DFT results

amorphous Sc0.9Si0.1O1.55 on 4H-SiC was studied in r2SCAN with hybrid band edges (remark: a learned potential made the glass), where its hole barrier from 4H-SiC into Sc0.9Si0.1O1.55 equals 2.059 eV.

Within r2SCAN with HSE06 band edges, crystalline IrRe on top of a-HfO2 (remark: a learned potential made the glass; doubtful) is found to have a p-type Schottky barrier height of 3.367 eV.

Within r2SCAN with HSE06 band edges, crystalline Tc on top of a-Al2O3 (remark: a learned potential made the glass; doubtful) is found to have a p-type Schottky barrier height of 4.019 eV.

Within r2SCAN with HSE06 band edges, crystalline VC on top of a-Al2O3 (remark: a learned potential made the glass; doubtful) is found to have a p-type Schottky barrier height of 3.602 eV.

Within r2SCAN with hybrid band edges, the interface between a-Hf0.5Si0.5O1.71N0.19 and GaN (remark: a learned potential made the glass) is found to have a hole barrier from GaN into Hf0.5Si0.5O1.71N0.19 of 0.695 eV.

Co3Tc on top of a-SiO2 was studied in r2SCAN with HSE06 band edges (remark: a learned potential made the glass; doubtful), where its p-type Schottky barrier height equals 5.015 eV.

the interface between a-Si0.6Y0.4O1.54N0.17 and 4H-SiC was studied in r2SCAN with hybrid band edges (remark: a learned potential made the glass), where its hole barrier from 4H-SiC into Si0.6Y0.4O1.54N0.17 equals 2.092 eV.

crystalline Ti on top of a-ZrO2, with 4.5 O/nm² at the interface was studied in r2SCAN with HSE06 band edges (remark: a learned potential made the glass; doubtful), where its p-type Schottky barrier height equals 4.237 eV.